Simulation summary

Cd1 Hg3 S4 in I-42m by r²SCAN -> conventional cell volume 413.9 Å³, number of formula units Z 2
Cd1 Se2 Zn1 in P-4m2 by MACE-MPA-0 (machine-learned potential) -> volume of the conventional unit cell 107.2 Å³, number of formula units Z 1